First-principles data

| formula | space group | functional | result |
|---|---|---|---|
| Rb2ZnCdOSe2 | Cm | mBEEF | volume of the unit cell 372.0 Å³; number of atoms in the cell 14 |
| CaZnC2O6 | R-3 | DFT (PBEsol) | volume of the unit cell (hexagonal axes, 30 atoms) 320.5 Å³; volume per atom 10.68 Å³ |
| GeSiO$_{4}$ | #65 | vdW-DF | volume of the unit cell 110.9 Å³; number of formula units Z 2 |
| YScZrO5 | P-1 | r2SCAN meta-GGA | volume of the unit cell 402.6 Å³; number of atoms in the cell 32 |
| Mg$_{2}$HfTiAg$_{8}$ | #71 | HSE06 hybrid DFT | volume of the unit cell 426.5 Å³; number of atoms in the cell 24; volume per atom 17.77 Å³ |
| AlPO$_{4}$ | #14 | r2SCAN meta-GGA | volume of the unit cell 250.6 Å³; number of atoms in the cell 24 |
| MoP2 | C2/m | MACE-MPA-0 (machine-learned potential) | volume of the unit cell (Z = 4) 177.7 Å³; volume per atom 14.81 Å³ |
| Sc2InN3 | Immm | PET-OMat-S (machine-learned potential) | volume of the unit cell 144.3 Å³; number of atoms in the cell 12 |
| Sc3ZrPt2 | P4/mmm | r2SCAN meta-GGA | volume of the unit cell (6 atoms) 117.4 Å³ |
| B1 YN | - | DFT (PBEsol) | volume of the unit cell (8 atoms) 114.6 Å³; volume per atom 14.32 Å³ |
| Hf3SiO8 | R-3 | DFT (PBEsol) | volume of the unit cell (hexagonal axes) 369.3 Å³; number of formula units Z 3; volume per atom 10.26 Å³ |
| Ru$_{5}$GeSi$_{4}$ | #166 | SevenNet-l3i5 (machine-learned potential) | volume of the unit cell (hexagonal axes) 389.1 Å³; number of formula units Z 3 |
| AgAl | #62 | DFT-LDA | volume of the unit cell 130.8 Å³; number of atoms in the cell 8 |
| CaNi3B | P4mm | AM05 | volume of the unit cell (Z = 1) 61.29 Å³ |
| W$_{2}$Ge | #164 | HISS+SOC | volume of the unit cell 47.27 Å³; number of formula units Z 1 |
| CdZnV$_{2}$O$_{7}$ | #5 | SevenNet-l3i5 (machine-learned potential) | volume of the unit cell 301.1 Å³; number of atoms in the cell 22 |